HSE06 gives cesium zinc sulfide (Cs6ZnS4) (P63mc) a calculated minimum direct band gap of 2.64 eV and a calculated energy gap including spin-orbit interaction of 2.64 eV.
r2SCAN+U gives SrFeO2Br (C2/m) an energy separation to the next valence band of the same spin of 0.32 eV.
r2SCAN+rVV10 with HSE06 band edges gives cubic SmRh (110) on a rhombohedral MgAl2Se4 (0001) substrate (remark: this method failed a lab check: a barrier's change between two metals on one substrate; 4f levels left out) an n-type SBH of 0.0592 eV and a p-type SBH of 1.90 eV.
r2SCAN+U predicts that RbCrP2O7 (P21/c) has a K/G of 1.40, a compressional wave velocity of 6.12 km/s, a transverse sound velocity of 3.71 km/s, an average sound speed v_avg of 4.10 km/s, a Debye temperature of 513 K and a minimal lattice thermal conductivity (k_min) of 1.3 W/m·K.
r2SCAN + spin-orbit coupling predicts that conduction-band electrons in neodymium platinum oxide (Nd2Pt2O7) (Fd-3m) (remark: The undoped crystal's own electrons and holes change the coefficient by 10 μV/K or more up to 10¹⁸ per cm³ at 900 K, and the second set's often at heavier doping and lower temperature too. Those values hang on the gap, and on giving electrons and holes the same relaxation time. r2SCAN usually makes a gap too narrow. In the DFT code and without spin-orbit coupling, HSE06 gives these bands a gap of 2.67 eV) has a highest power factor normalised by the relaxation time at 300 K of 7.9 ×10¹⁰ W/(m K² s), a highest power factor normalised by the relaxation time at 600 K of 20 ×10¹⁰ W/(m K² s) and a highest power factor normalised by the relaxation time at 900 K of 32 ×10¹⁰ W/(m K² s).
r2SCAN with HSE06 band edges predicts that S vacancy in Zn4SeS3 (R3m) (site 3a at 0 0 0.56) (remark: further charges may be stable) has a (0/2+) level relative to the valence band maximum of 1.21 eV, a (0/2+) level's depth below the conduction band minimum of 1.51 eV, a (2-/0) level relative to the valence band maximum of 2.33 eV and a (2-/0) level's depth below the conduction band minimum of 0.38 eV.
r²SCAN predicts that Ba2PdZn2 intermetallic (C2/m) has a Vzz at the Pd nucleus of 6.70 ×10²¹ V/m², a Pd-site field-gradient asymmetry parameter of 0.51, an absolute value of the nuclear quadrupole coupling constant of palladium of 107 MHz and a highest NQR transition frequency for Pd of 30.6 MHz.
r²SCAN gives TiPN3 (Amm2) a per-axis rms displacement of Ti atoms from equilibrium at 298 K of 0.067 Å, a per-axis rms displacement of P atoms from equilibrium at 298 K of 0.060 Å and a per-axis rms displacement of N atoms from equilibrium at 298 K of 0.085 Å.
r2SCAN with HSE06 band edges gives an O-for-S substitution (OS) in cobalt indium tin sulfide (Co3InSnS2) (R-3m) a (0/+) level relative to the valence band maximum of 0.29 eV and a (0/+) level's depth below the conduction band minimum of 0.43 eV.
r²SCAN gives Y2Ni3AgSn4 (P-4m2) a resistivity–mean free path product along the worst axis of 19.0 ×10⁻¹⁶ Ω m².
r²SCAN gives cadmium oxide (CdO) (P42/mnm) a mean net atomic charge of Cd from Bader analysis of 1.21 e and a mean net atomic charge of O from Bader analysis of -1.21 e.
BLYP predicts that Sr2ZnO2Cl2 (I4/mmm) has an atomic volume of 19.8 Å^3/atom.
vdW-DF2 gives Hg4S3Te (R3m) a lowest Γ-point phonon frequency excluding acoustic modes (imaginary reported as negative) of 12.14 cm-1.
r2SCAN+rVV10 predicts that thallium strontium tin chloride (Tl2SrSnCl6) (R3) has a mean net atomic charge of Tl from Bader analysis of 0.76 e, a mean net atomic charge of Sr from Bader analysis of 1.62 e, a mean net atomic charge of Sn from Bader analysis of 1.36 e and a mean net atomic charge of Cl from Bader analysis of -0.75 e.
PBEsol predicts that Sc4Au6LiCu (I4mm) has a lowest Γ-point phonon frequency excluding acoustic modes (imaginary reported as negative) of 38.41 cm-1.
HSEsol predicts that V2PdAu intermetallic (P4/mmm) (with the lattice vectors of V2PdCu) has a calculated band-gap energy of 0.00 eV.